With DFT-r2SCAN, we obtain for ZnTiF6 (space group Fm-3m, #225) (remark: doubtful) an average electron effective mass of 7.62 m0.
Calculations on C15H18O5S2 (space group Cc, #9) with r2SCAN+rVV10 yield an average electron effective mass of 14.00 m0.
Calculations on SrAl2SiO6 (space group C2/c, #15) with DFT-r2SCAN yield an average electron effective mass of 0.46 m0.
Calculations on Tl2CaF4 (space group I4/mmm, #139) with DFT-r2SCAN yield an average electron effective mass of 0.53 m0.